[r²SCAN] BaMo(AsO4)2 in C2/m: calculated direct band gap = 0.61 eV, calculated band-gap energy (incl. SOC) = 0.58 eV
[HSE] CeCrSbO6 in P-31c: calculated direct band gap = 2.60 eV, calculated band-gap energy (incl. SOC) = 2.42 eV
[r²SCAN] Ba₂YFeO₅ in P2₁/c: magnetic moment per atom = 0.00 Bohr magnetons per atom
[HSE] C₁₄H₁₆N₂NiO₆ in P2₁/c: calculated VBM–CBM gap = 4.16 eV
[PBEsol on HSE06 bands with spin–orbit coupling] Sc₂InAlN₄ in Cmmm, under biaxial strain of -1% in the (100) plane (remark: doubtful): electron mobility μn (avg. in strained plane, T = 300 K) = 238.3 cm²/(V s)
[r²SCAN] Li₃Cl₂At in Imm2, under biaxial strain of -1.2% in the (001) plane (remark: without LO-TO splitting): top zone-centre optical mode = 381 cm^-1
[r2SCAN+D3(BJ)] TiNb₃Se₈ in P3̄m1: crystallographic density Dx = 6.051 g/cm^3, mean nearest-neighbour distance = 2.574 Å, a-axis length = 6.995 Å, c-axis lattice parameter = 6.207 Å, average Se-site bond length (3 nearest neighbors) = 2.586 Å
[r2SCAN+rVV10] a-Si₀.₈₂Al₀.₁₈O₁.₉₁ (remark: a learned potential made the glass): dens. = 2.277 g/cm^3, Young's modulus = 71.434 GPa, mean cation coordination number = 4.015, average distance between bonded atoms = 1.639 Å, per-atom formation energy = -2.992 eV per atom
[r2SCAN+rVV10 with HSE06 band edges] Ba₃TiS₅ in I4/mcm, Ba vacancy (V_{Ba}), Wyckoff site 8h, x = 0.16, y = 0.66, z = 0 (remark: further charges may be stable): charge-state transition level (+2/0) referenced to the VBM = 0.67 eV, charge-state transition level (+2/0) under the CBM = 1.54 eV, acceptor ionization energy (0/−1) = 0.68 eV, charge-state transition level (0/−1) under the CBM = 1.53 eV, charge-state transition level (−1/−2) referenced to the VBM = 0.76 eV, charge-state transition level (−1/−2) under the CBM = 1.44 eV
[r2SCAN+rVV10] C₂H₅ClZn in Pbca: pressure coefficient of the band gap dE_g/dP = 40.5 meV/GPa, calculated hydrostatic deformation potential of the gap (dE_g/dlnV) = -0.51 eV, calculated change in the smallest direct energy gap per unit volumetric strain = -1.35 eV, bulk modulus = 12.5 GPa
[GGA-PBEsol] LaMn₂Si₂C in P4/mmm, AFM, alternating (001) planes: cell volume per atom = 13.6 Å3/atom
[r²SCAN] Na₂MgZrSe₄ in P2/m, under biaxial strain of +0.5% in the (010) plane: longest center-to-vertex distance in the Se coordination polyhedron = 3.039 Å, (010) out-of-plane strain = -0.244 %
[r²SCAN] Y₂Rh₆C in Fm3̄m (remark: metallic, and in good metals electrons carry most of the heat): Pugh ratio (K/G) = 2.23, longitudinal sound velocity vL = 5.56 km s⁻¹, shear wave velocity = 2.94 km s⁻¹, vm = 3.29 km s⁻¹, θD = 397 K, minimum lattice thermal conductivity κ_min = 1.0 W/m·K
[r²SCAN] WRuPt4 in C2/m: elastic tensor component C11 = 510 GPa, elastic tensor component C12 = 198 GPa, elastic tensor component C13 = 197 GPa, elastic tensor component C22 = 487 GPa, elastic tensor component C23 = 179 GPa, elastic tensor component C33 = 524 GPa
[HSE] RbFe(HPO₃)₂ in P6₃mc: optical dielectric constant = 2.81, RI = 1.68, birefringence δ = 0.141, below-gap reflectance = 0.064, electronic polarizability = 14.2 Å³ per formula unit
[r2SCAN shifted to the HSE06 gap] Li₂GeF₆ (lithium hexafluorogermanate) in P321: E_onset (direct absorption, α = 1/μm) = 9.28 eV, calculated E_onset − Eg = 0.18 eV, E_onset (direct absorption, α = 10/μm) = 9.60 eV, direct absorption coefficient at 589 nm = 0.00 per μm, maximum theoretical PV efficiency for a 0.5-micrometer-thick absorber (direct absorption only) = 0.0 %
[HSE] Rb₂AlInBi₂H₂ in Pm: formation energy referenced to the P3m1 phases of RbInBiH and RbAlBiH = 1.601 meV atom⁻¹
[r2SCAN shifted to the HSE06 gap] RbCdPdF₆ in Imma: na(589 nm) = 1.66, RI at 589 nm (along b) = 1.77, index of refraction for c-polarized light (589 nm) = 1.68
[r²SCAN] TaAgAu in P4/nmm, (001)-oriented surface, terminated by Ag over Au: E_surf = 0.86 J/m^2
[r²SCAN] L12 Cu₃Au, at a temperature of 300 K: cubic force at classical thermal amplitudes (% of harmonic) = 20, four-phonon percentage of the total scattering rate of heat-carrying phonons = 10, coherence contribution to lattice thermal conductivity in percent = 4
[GGA-PBEsol] Pd3BeZn2 in P4/mmm: E_f = -0.60 eV per atom
[GGA-PBEsol] Sc4Ag2MgAl in R-3m, +0.75% uniaxial strain along [11-20]: cell volume per atom = 20.1 Å3/atom
[WC] AgPdSn in F4̄3m, keeping the AgAuSn lattice: density of electronic states g(E) within roughly 0.2 eV on either side of the Fermi level = 0.468 states/eV per atom, Fermi-surface average of vF = 9.442 10⁵ m/s
[r²SCAN] SrAu₄Zn₂Al in R3̄m: mean Bader basin volume V_Bader of Sr = 19.4 Å^3, mean Bader basin volume V_Bader of Au = 25.5 Å^3, mean Bader basin volume V_Bader of Zn = 14.6 Å^3, mean Bader basin volume V_Bader of Al = 6.3 Å^3
[GGA-PBEsol] Mg₄GaSn in P4/mmm: cell volume per atom = 23.9 Å3/atom
[rVV10] ZrTi₄S₁₀ in P3̄m1: E_f = -1.48 eV per atom
[r²SCAN] Ba3AgPdO6 in R-3c: density of electronic states at εF = 0.38 per eV per atom
[r2SCAN+rVV10] C20H16N14Ni in P-1: mean net atomic charge of Ni from Bader analysis = 1.30 e, mean net atomic charge of C from Bader analysis = 0.56 e, mean net atomic charge of N from Bader analysis = -1.02 e, mean net atomic charge of H from Bader analysis = 0.12 e
[r²SCAN] KAlMo2O8 in P-3m1 (remark: has imaginary modes): wavenumber of the most imaginary phonon mode = -23 cm^-1, maximum phonon frequency = 1028 cm^-1
[r2SCAN+rVV10] C₂₀H₂₈N₆O₆ in P1̄: distance to the convex hull = 157 meV atom⁻¹, cohesive energy = 4.73 eV per atom, crystallographic density Dx = 1.47 g/cm^3
[r²SCAN] IrGa3 in Imm2: mean net atomic charge of Ir from Bader analysis = -1.10 e, mean net atomic charge of Ga from Bader analysis = 0.37 e
[r²SCAN] Pt₂Au₃ in R3̄m: bulk modulus K = 199 GPa